PET-OMat-S (machine-learned potential) run on Ni3Cu4 in R3m, no. 160 finished: volume of the conventional unit cell (hexagonal axes, Z = 3) = 236.8 Å³, volume per atom = 11.28 Å³
r²SCAN+rVV10 run on LiBaCl3 in Cmcm, no. 63 finished: volume of the conventional unit cell = 481.4 Å³, number of formula units Z = 4
r²SCAN+rVV10 run on C10H12MnN2O8S2 in P21/c, no. 14 finished: volume of the conventional unit cell (70 atoms) = 687.4 Å³, volume per atom = 9.820 Å³
r²SCAN+rVV10 run on Rb2Ag2MgBr6 in C2/m, no. 12 finished: volume of the conventional unit cell = 684.0 Å³, number of atoms in the cell = 22
DFT-r2SCAN run on LiLaInNbN4 in I-4, no. 82 finished: volume of the conventional unit cell = 233.4 Å³, number of formula units Z = 2
DFT-r2SCAN run on Mn3Ir in Pm-3m, no. 221 finished: volume of the conventional unit cell (4 atoms) = 59.87 Å³
MACE-MPA-0 (machine-learned potential) run on Au4MnTe4 in I-42m, no. 121 finished: volume of the conventional unit cell (18 atoms) = 515.6 Å³
DFT-r2SCAN run on CuO in Cmce finished: volume of the conventional unit cell (16 atoms) = 164.5 Å³
SevenNet-0 (machine-learned potential) run on LaCoNiGa5 in C2/c, no. 15 finished: volume of the conventional unit cell (Z = 4) = 547.9 Å³, volume per atom = 17.12 Å³
r²SCAN+rVV10 run on WB2PSe3 in P-3m1, no. 164 finished: volume of the conventional unit cell (Z = 2) = 234.5 Å³
DFT-r2SCAN run on Th3P4-type Nd3S4 finished: volume of the conventional unit cell (28 atoms) = 634.2 Å³
DFT-r2SCAN run on LaGdCu4 in P6/mmm, no. 191 finished: volume of the conventional unit cell = 117.2 Å³, number of formula units Z = 1
HSEsol run on Ca2SF2 in P-3m1, no. 164 finished: volume of the conventional unit cell = 84.22 Å³, number of formula units Z = 1, volume per atom = 16.84 Å³
DFT (LDA) run on TiCrSi3C5 in P3m1, no. 156 finished: volume of the conventional unit cell (Z = 1) = 107.8 Å³
PET-OMat-S (machine-learned potential) run on PtNiCu2Al4 in Pmmm, no. 47 finished: volume of the conventional unit cell = 106.8 Å³, number of formula units Z = 1
r²SCAN+rVV10 run on RbLiNbBr6 in P-31c, no. 163 finished: volume of the conventional unit cell (18 atoms) = 601.9 Å³